## triclinic BiCuMo2O8 (P1, No. 1)
r2SCAN + SOC results
remark: The undoped crystal's own electrons and holes change the coefficient by 10 μV/K or more up to 10¹⁸ per cm³ at 600 K and up to 10²⁰ at 900 K, and the second set's often at heavier doping and lower temperature too. Those values, of which some even have their sign reversed, hang on the gap, and on giving electrons and holes the same relaxation time. r2SCAN usually makes a gap too narrow. HSE06 gives these bands a gap of 1.65 eV; The holes are so heavy that they may hop rather than move in bands, which the calculation assumes
Seebeck coefficient along the most conductive principal axis at 600 K without doping: -466 μV K⁻¹
Seebeck coefficient along the most conductive principal axis at 900 K without doping: -357 μV K⁻¹
Seebeck coefficient S of the undoped material at 600 K along the axis of second-highest conductivity: -637 μV K⁻¹
Seebeck coefficient S of the undoped material at 900 K along the axis of second-highest conductivity: -448 μV K⁻¹
intrinsic thermopower along the third most conductive direction at 600 K: -274 μV K⁻¹
intrinsic thermopower along the third most conductive direction at 900 K: -179 μV K⁻¹

## monoclinic RhSnS (P21/c, No. 14)
HSE06 + SOC results
intrinsic thermopower at room temperature: 583 μV K⁻¹
intrinsic thermopower at 600 K: 299 μV K⁻¹
intrinsic thermopower at 900 K: 208 μV K⁻¹